GaAl3AsSb3 (P3m1), +1.2% uniaxial strain along [0001] | hybrid DFT (HSE06) | theoretical smallest direct gap: 0.270 eV | energy relative to the unstrained cell: 1.434 meV/atom | uniaxial stress, positive in tension: 1.388 GPa
Ga<sub>6</sub>MgCa<sub>5</sub> (Immm, #71) | DFT (r2SCAN) | field gradient Vzz (Mg): -0.97 ×10²¹ V/m² | field gradient's asymmetry (Mg): 0.70 | quadrupole coupling size (Mg): 4.67 MHz | highest NQR line (Mg): 1.30 MHz
Ag₂BeGeSe₄ (I4̄), valence-band holes | HSE06 + SOC | Seebeck coefficient at 300 K (doping 1e+18 per cm³): 452 μV/K | Seebeck coefficient at 300 K (doping 1e+19 per cm³): 265 μV/K | Seebeck coefficient at 300 K (doping 1e+20 per cm³): 134 μV/K | Seebeck coefficient at 300 K (doping 1e+21 per cm³): 80 μV/K
VWTaC3 (P3m1), (11-20) surface, 7.6 Å film | DFT (PBEsol) | surface energy: 3.20 J/m2
ZrTe<sub>5</sub> (Cmcm, #63) | r2SCAN+D4 | exfoliation energy: 13.4 meV/Å² | exfoliation energy without the dispersion term: 3.97 meV/Å²
ScAg8Zn2 (C2/m) | PET-OMAD-S (machine-learned potential) (remark: without LO-TO splitting) | highest zone-center phonon frequency: 236 cm-1
AuV<sub>3</sub>C<sub>2</sub> (P6<sub>3</sub>/mmc, #194) | DFT (r2SCAN) | shear modulus: 91 GPa | Young's modulus: 240 GPa
AgCaP (P4/nmm, #129) | DFT (r2SCAN) | hole mass (in the ab plane): 0.22 m_e | hole mass (along c): 1.0 m_e
NiV (Pm-3m, #221) | PBEsol+SOC | net magnetic moment: 0.58 μB/atom
alpha-SrCN2 (Pnma) | DFT (r2SCAN) | bulk modulus: 57 GPa
CeSi (Pnma, #62) | DFT (PBEsol) | spin moment of Ce: 0.44 μB
ZnBeSe2 (P-4m2), (112) surface, ending in Se over ZnBe, from the bulk band edges | hybrid DFT (HSE06) | surface ionization energy: 6.24 eV